Calculated properties

Crystal	Symmetry	Theory	Result
Pb$_{2}$Se$_{4}$H$_{2}$	P1	r2SCAN+rVV10	hole mass (at 9° from [101]) 0.32 m_e; hole mass (at 23° from the normal to the bc plane) 0.58 m_e; hole mass (at 15° from the normal to the ac plane) 1.1 m_e
InK$_{2}$CsCl$_{4}$	P2/m	r2SCAN+rVV10	hole mass (at 4° from c) 2.6 m_e; hole mass (along b) 7.1 m_e; hole mass (at 4° from the normal to the bc plane) 23 m_e
Pb2HfS4	Pbam	r2SCAN+rVV10	hole mass (along a) 0.22 m_e; hole mass (along b) 0.45 m_e; hole mass (along c) 0.46 m_e
Bi$_{2}$Si$_{2}$O$_{7}$	C2/m	DFT-r2SCAN	hole mass (along b) 0.73 m_e; hole mass (at 15° from the normal to the bc plane) 0.97 m_e; hole mass (at 15° from c) 2.2 m_e
Pb2CdBr6	P-3	r2SCAN+rVV10	hole mass (in the ab plane) 2.0 m_e; hole mass (along c) 2.5 m_e
MgC2S2O6F6	R-3	r2SCAN+rVV10	hole mass (in the ab plane) 9.3 m_e
Np$_{2}$CeNa$_{3}$Te$_{6}$	C2/m	r2SCAN+rVV10	hole mass (at 3° from a) 3.3 m_e; hole mass (along b) 9.2 m_e; hole mass (at 3° from the normal to the ab plane) 17 m_e
Na2SnSi2O7	P-1	DFT-r2SCAN	hole mass (at 7° from [11−1]) 1.9 m_e; hole mass (at 24° from a) 3.6 m_e; hole mass (at 19° from [011]) 21 m_e
SnFeAc$_{2}$O$_{6}$	P2$_{1}$/c	r2SCAN+U	hole mass (along b) 4.2 m_e; hole mass (along a) 8.4 m_e
CsPb2BiBr8	P2/m	r2SCAN+rVV10	hole mass (at 16° from the normal to the ab plane) 0.71 m_e; hole mass (along b) 1.0 m_e; hole mass (at 16° from a) 1.5 m_e
IrRbS$_{2}$	R-3m	DFT-r2SCAN	hole mass (in the ab plane) 0.79 m_e; hole mass (along c) 2.1 m_e
V$_{4}$MnMgO$_{12}$	P1	r2SCAN+U	hole mass (at 13° from [1−10]) 1.6 m_e; hole mass (at 17° from [110]) 6.2 m_e
UCeNa$_{2}$Te$_{4}$	P2/m	r2SCAN+rVV10	hole mass (along a) 2.9 m_e; hole mass (along b) 5.1 m_e
CsYBeTe3	Cmcm	r2SCAN+rVV10	hole mass (along a) 0.18 m_e; hole mass (along c) 1.6 m_e; hole mass (along b) 2.9 m_e
GdTeCl	P4/nmm	r2SCAN+rVV10	hole mass (in the ab plane) 0.36 m_e; hole mass (along c) 2.8 m_e
CuPO$_{4}$	Pnma	DFT-r2SCAN	hole mass (along b) 0.94 m_e; hole mass (along a) 8.6 m_e; hole mass (along c) 30 m_e